DFT results

When Si$_3$C$_4$ (No. 33) is calculated with r²SCAN, the volume of the unit cell is 424.5 Å³ and the number of atoms in the cell is 28.

We ran GGA-PBE on Li$_3$AuI$_4$ (No. 139) and found that its volume of the unit cell is 448.4 Å³, its number of atoms in the cell is 16 and its volume per atom is 28.03 Å³.

When LaRh$_2$PtB (No. 123) is calculated with GGA-PBEsol, the cell volume V is 77.47 Å³ and the number of atoms in the cell is 5.

We ran r²SCAN on Ca$_2$MgGa$_6$ (No. 164) and found that its cell volume V (9 atoms) is 183.2 Å³.

We ran r²SCAN on Ho2Au (I4/mmm) and found that its cell volume is 154.3 Å³, its number of formula units Z is 2 and its volume per atom is 25.72 Å³.

When La$_2$Ag$_2$O$_5$ (No. 12) is calculated with SevenNet-l3i5 (machine-learned potential), the unit cell volume is 282.8 Å³, the number of atoms in the cell is 18 and the volume per atom is 15.71 Å³.

When Hg3GeTe2F6 (P-3m1) is calculated with r²SCAN+rVV10, the unit cell volume (Z = 1) is 236.9 Å³ and the volume per atom is 19.74 Å³.

When Ba$_3$O$_2$ (No. 109) is calculated with r²SCAN+rVV10, the unit cell volume (20 atoms) is 728.2 Å³.

When Al$_2$GaInSb$_2$As$_2$ (#8) is calculated with HSE, the cell volume is 352.1 Å³ and the number of formula units Z is 2.

When Na$_2$MgSnSSe$_3$ (No. 8) is calculated with HSE, the unit-cell volume (16 atoms) is 462.4 Å³.

When Li$_5$La$_6$O$_6$I$_{13}$ (No. 8) is calculated with r²SCAN, the cell volume V (60 atoms) is 1853 Å³ and the volume per atom is 30.89 Å³.

When KIn(C$_2$O$_4$)$_2$·4H$_2$O (No. 88) is calculated with r²SCAN+rVV10, the volume of the conventional unit cell is 1064 Å³, the number of atoms in the cell is 104 and the volume per atom is 10.23 Å³.

When yttrium niobate (No. 63) is calculated with r²SCAN+D3(BJ), the unit-cell volume is 382.1 Å³, the number of formula units Z is 4 and the volume per atom is 15.92 Å³.

When monoclinic copper(II) fluoride is calculated with LAK, the conventional cell volume (Z = 2) is 70.38 Å³.

When Li3PTe4 (P-43m) is calculated with PET-OMAD-S (machine-learned potential), the conventional cell volume (8 atoms) is 304.2 Å³.

When MgLuCu$_2$ (No. 225) is calculated with MACE-MPA-0 (machine-learned potential), the volume of the unit cell (Z = 4) is 284.7 Å³.

We ran SevenNet-l3i5 (machine-learned potential) on WCu$_4$ (No. 87) and found that its unit cell volume (Z = 2) is 126.1 Å³ and its volume per atom is 12.61 Å³.

When TaNbMoAl (No. 99) is calculated with AM05, the conventional cell volume (Z = 1) is 65.86 Å³.

We ran optPBE-vdW on Sn$_4$S$_6$TeSe (No. 8) and found that its unit-cell volume is 636.4 Å³ and its number of formula units Z is 2.

We ran r²SCAN+rVV10 on CsAg$_3$Hg$_2$SnAs$_4$Se$_{12}$ (No. 1) and found that its unit cell volume is 648.6 Å³ and its number of formula units Z is 1.

We ran r²SCAN+rVV10 on NiCoTe$_3$ (No. 148) and found that its unit-cell volume (hexagonal axes, Z = 6) is 621.0 Å³ and its volume per atom is 20.70 Å³.

We ran B3LYP+SOC on kiddcreekite Cu$_6$SnWS$_8$ and found that its volume of the conventional unit cell (64 atoms) is 1371 Å³.

We ran r²SCAN on Heusler MnCo2Si (Fm-3m) and found that its unit cell volume (16 atoms) is 174.2 Å³.

When Ba$_2$HgTeO$_6$ (No. 12) is calculated with r²SCAN, the unit-cell volume is 306.6 Å³ and the number of atoms in the cell is 20.

We ran r²SCAN+SOC on BaNi2As2 (P-3m1) and found that its unit cell volume (Z = 1) is 102.7 Å³.

When TiIr$_2$In (No. 123) is calculated with PET-OMat-S (machine-learned potential), the volume of the conventional unit cell is 64.56 Å³ and the number of formula units Z is 1.

When Ti$_2$AgAl$_3$ (No. 65) is calculated with TM, the volume of the conventional unit cell is 190.2 Å³ and the number of atoms in the cell is 12.

When ordered In$_{0.75}$Ga$_{0.25}$As (No. 38) is calculated with PET-OMAD-S (machine-learned potential), the unit cell volume (16 atoms) is 454.2 Å³.

When Ga$_2$NP (No. 156) is calculated with PBE+D4, the unit cell volume (Z = 1) is 62.17 Å³.

When RbZn2VMoO8 (C2/c) is calculated with r²SCAN, the volume of the unit cell (Z = 8) is 1894 Å³.

When ZnFeO$_2$ (No. 123) is calculated with PW91, the cell volume (Z = 1) is 40.80 Å³.

When H4FeO2Cl2 (C2/m) is calculated with vdW-DF-cx, the unit cell volume (Z = 2) is 206.1 Å³ and the volume per atom is 11.45 Å³.